First-principles data

DFT-PBEsol gives GaAl5N6 (P3m1) a unit-cell volume (Z = 1) of 127.6 Å³ and a volume per atom of 10.63 Å³.

DFT-r2SCAN predicts that NiNbMo2 (Fm-3m) has a unit-cell volume of 239.3 Å³ and a number of atoms in the cell of 16.

r²SCAN+rVV10 predicts that Cs2Ni3Ge5 (R-3m) has a unit-cell volume (hexagonal axes) of 677.4 Å³, a number of formula units Z of 3 and a volume per atom of 22.58 Å³.

PBE+U predicts that Na3VGe2O7 (P6_3/mmc) has a unit-cell volume of 391.3 Å³, a number of atoms in the cell of 26 and a volume per atom of 15.05 Å³.